Formula & Symmetry & Method & Resistivity temperature coefficient α at room temperature [% per K] & 77 K resistivity [uOhm cm] & ρ$_{wire}$ (8 nm, 300 K, best of three axes) [uOhm cm] & Electronic mean free path λ at room temperature weighted by contribution to the current [nm] & Drude momentum relaxation time at room temperature [fs] & Electronic heat conductivity λ$_e$ at room temperature by the Wiedemann–Franz–Lorenz law [W m⁻¹ K⁻¹] \\
\hline
fluorite-type AuAl$_2$ & - & PBEsol+SOC & 0.39 & 0.87 & 17 & 17 & 15 & 110 \\
LaPdP & P63/mmc & r2SCAN & 0.36 & 10 & 100 & 13 & 26 & 11 \\
Ta$_2$Se & P4/nmm & PBEsol+SOC & 0.35 & 25 & 160 & 3.3 & 6.9 & 5.3 \\
Ti$_5$S$_4$ & I4/m & r2SCAN & 0.39 & 13 & 150 & 1.8 & 6.8 & 5.7 \\
ScNiAl2 & Cmcm & r2SCAN & 0.39 & 1.8 & 21 & 10 & 17 & 43 \\
LaRu$_2$Al$_2$B & P4/mmm & r2SCAN & 0.38 & 3.8 & 35 & 9.1 & 18 & 26 \\
Hf$_4$BN$_3$ & Pm$\bar{3}$m & PBEsol+SOC & 0.44 & 2.3 & 30 & 7.0 & 8.2 & 38 \\
Ta$_2$C & Pnnm & r2SCAN & 0.40 & 2.9 & 45 & 12 & 21 & 35 \\